Simulation summary

## A15 Nb₃Si (space group #223), 300 K
r2SCAN meta-GGA results
wavenumber below which vibrational modes carry 50% of the heat current: 75 cm-1
wavenumber below which vibrational modes carry 90% of the heat current: 185 cm-1

## Li₂RaSnSe₄ (space group #121)
DFT (PBEsol) results
hole conductivity effective mass (directional harmonic mean): 0.725 mₑ
polycrystalline shear modulus in the Voigt-Reuss-Hill approximation: 16.20 GPa
Hill-averaged Young's modulus: 41.91 GPa
second-order elastic constant C11: 59.84 GPa
second-order elastic constant C12: 29.28 GPa

## CaPtAgAl₅ (space group #44)
r2SCAN meta-GGA results
bare Drude plasma energy: 5.25 eV
minimum unscreened ħω_p over polarizations: 5.02 eV
first (lowest) plasmon energy: 14.71 eV
αs (opaque sample): 38 %
fraction of daylight transmitted by a 10-nm-thick film: 17 %
width of the photon-energy range with hyperbolic dispersion: 0.00 eV

## ordered In₀.₅Al₀.₅Sb (space group #122)
GW (G0W0@r²SCAN) results
calculated band gap Eg: 1.41 eV

## TaCo₄Al₅ (space group #123), (110) surface plane, 6.0 Å thin film
r2SCAN meta-GGA results
electron work function: 4.69 eV

## Ca₂NiPd₃Sn₄ (space group #115)
r2SCAN meta-GGA results
unscreened plasma frequency: 4.97 eV
square root of the mean-square Fermi velocity: 6.76 ×10⁵ m/s
ρ0λ product: 13.9 ×10⁻¹⁶ Ω m²
lowest free-carrier plasma energy: 3.18 eV
largest principal plasma frequency: 5.65 eV
ρλ along the most favorable axis: 10.6 ×10⁻¹⁶ Ω m²

## C₁₁H₁₀AgN₃O₃ (space group #13)
r²SCAN+rVV10 results
E_above_hull: 367 meV per atom
cohesive energy per atom: 4.87 eV per atom
D_calc: 2.08 g/cm^3

## Be₂Si₂C₃ (space group #119)
HSE06 hybrid DFT results
valence band complexity factor Nv*K* from HSE06: 11.6
mh* in the lightest direction (HSE06): 0.47 mₑ
largest eigenvalue of the HSE06 hole effective mass tensor: 0.65 mₑ
smallest HSE06 direct gap between the top two valence bands near the band edge: 0.00 eV
assured valence-band Fermi surface complexity factor Nv*K* from HSE06: 9.3
assured hole density-of-states effective mass (HSE06): 2.19 mₑ

## CH₃Cl (space group #14)
SOGGA11 results
calculated band gap Eg: 5.88 eV

## InAl2As3 (space group Imm2), -1% uniaxial strain along [001]
r2SCAN meta-GGA results
mean atomic volume: 24.5 Å³ per atom

## Y₁₀IrAl₃ (space group #194), (101̄0) surface plane, a half-occupied layer of Y termination above Y
r2SCAN meta-GGA results
electron work function: 2.94 eV

## LaNiPt (space group P-6m2)
r2SCAN meta-GGA results
mean imaginary part of the interband dielectric function from 800 to 2500 nm: 28

## SrZnGe (space group #194)
r2SCAN meta-GGA results
electronic density of states at the Fermi level N(EF): 0.14 per eV per atom

## NbPdSe₅ (space group #63)
r²SCAN+rVV10 results
C_abs/V of a small sphere in water (400–700 nm): 18 μm²/μm³
C_abs/V of a small sphere in water (700–1350 nm): 5.1 μm²/μm³

## HfWAl₆ (space group #123)
r2SCAN meta-GGA results
calculated fundamental gap including spin–orbit effects: 0.00 eV

## YLuZnIn (space group #139)
SevenNet-l3i5 (machine-learned potential) results
remark: doubtful: it relaxed to a cell whose proportions differ from the given one's by over 8%
polycrystalline shear modulus in the Voigt-Reuss-Hill approximation: 15.42 GPa
Hill-averaged Young's modulus: 42.62 GPa
highest Γ-point phonon frequency of the simulation cell: 135.7 cm-1
energy of mixing ΔE_mix (reference states: Y₂ZnIn and Lu₂ZnIn, both in space group P4/mmm): 1.667 meV per atom
polycrystalline Poisson's ratio ν (Hill average): 0.382
vL (polycrystal): 3.257 km s⁻¹